{"compound": "Cd2SnSe4", "space_group": "I-4", "method": "r²SCAN+rVV10", "magnetic moment [μB/formula unit]": 0.00}
{"compound": "L12-ordered NiPd3", "method": "PBE", "remark": "doubtful", "total spin moment [μB per formula unit]": 1.47}
{"compound": "Rb2PdC2", "space_group": "P-31m", "method": "r²SCAN+rVV10", "total magnetic moment [μB per formula unit]": 0.00}
{"compound": "Ca2CuAgMnO2S2", "space_group": "I-4m2", "method": "PBEsol", "remark": "another spin order may be lower", "net magnetisation per formula unit [Bohr magnetons]": 3.85}
{"compound": "FeNbI6", "space_group": "P-31m", "method": "r²SCAN+U", "magnetic moment per formula unit [μB]": 5.00}
{"compound": "TaOsC", "space_group": "P3", "method": "r2SCAN", "net moment per formula unit [μB]": 0.00}
{"compound": "BaAuSeF", "space_group": "Cmme", "method": "r²SCAN+rVV10", "total spin moment [μB per formula unit]": 0.00}
{"compound": "InHf2O4N", "space_group": "Cmcm", "method": "r2SCAN", "total spin moment per formula unit [μB]": 0.00}
{"compound": "ErCu2ScTe4", "space_group": "P2/m", "method": "r²SCAN+rVV10", "remark": "4f moments left out", "net moment [μB/formula unit]": 0.00}
{"compound": "SbBSeS3", "space_group": "P212121", "method": "r²SCAN+rVV10", "net moment per formula unit [μB]": 0.00}
{"compound": "YMg16In7P8N32", "space_group": "Cm", "method": "r²SCANh", "total spin moment [μB/formula unit]": 0.00}
{"compound": "Sm2ZnIn", "space_group": "P4/mmm", "method": "HSE06", "remark": "doubtful: the cells may be in different spin or electronic states, so their differences needn't come from the stated change; another spin order may be lower", "total magnetic moment per formula unit [μB]": 12.30}